rhombohedral Co6Cu in R-3m; DFT-PBEsol; volume of the conventional unit cell (hexagonal axes, 21 atoms) 221.2 Å³
trigonal NaBaLaBr6 in P3; DFT-PBEsol; volume of the conventional unit cell 266.8 Å³; number of atoms in the cell 9; volume per atom 29.64 Å³
orthorhombic PtAu4Cu3 in Pmmm; DFT-HSE06; unit cell volume 122.2 Å³; number of atoms in the cell 8
PbMgSSe in R3m; PET-OMat-S (machine-learned potential); unit cell volume (hexagonal axes) 339.0 Å³; number of formula units Z 3; volume per atom 28.25 Å³